Simulation summary

r2SCAN meta-GGA predicts that CuF8Hg2Tl (space group P-1) has a dNN(Cu–F) of 1.89 Å, a dNN(Hg–F) of 2.26 Å and a dNN(Tl–F) of 2.30 Å.

r2SCAN meta-GGA gives CCo2La2Sn2 (space group C2/m) a N(EF) with SOC of 0.57 per eV per atom.

r2SCAN meta-GGA gives Cs3O16P3Re4 (space group P-43m) a dNN(P–O) of 1.55 Å, a dNN(Re–O) of 2.07 Å and a dNN(Cs–O) of 3.20 Å.

r2SCAN meta-GGA predicts that anti-rutile dititanium nitride has a dω_max/dP of 4.7 cm-1/GPa, a mode Grüneisen parameter of the highest-frequency phonon of 1.57, a lowest mode gamma of vibrations at 50 cm-1 or higher of -1.5 and a K0 of 216 GPa.

r2SCAN meta-GGA gives Cr2Ru5Rh5 (space group P-4m2) an electronic density of states near the Fermi level (within about 0.4 eV) of 1.128 states/eV per atom and a relative energy E_rel (reference: Pmmm ordering) of -0.940 meV per atom.

r2SCAN meta-GGA gives Rh3Ir2Pd (space group P4/mmm) a spectral reflectance R(λ) at 450 nm of 76 %, a spectral reflectance R(λ) at 550 nm of 80 %, a spectral reflectance R(λ) at 633 nm of 80 % and a spectral reflectance R(λ) at 650 nm of 80 %.

r2SCAN meta-GGA gives Ca2PtSi2 (space group C2/m) a cell volume per atom of 21 Å³ per atom.

PET-OMAD-S+D3(BJ) (machine-learned potential) predicts that carbon ditelluride (CTe2) (space group R-3c) (P = 1 GPa) has a cell volume per atom of 22 Å³ per atom.